DFT results

When HfNb (space group P21/m) is calculated with optB86b-vdW, the volume of the unit cell is 78.58 Å³, the number of formula units Z is 2 and the volume per atom is 19.65 Å³.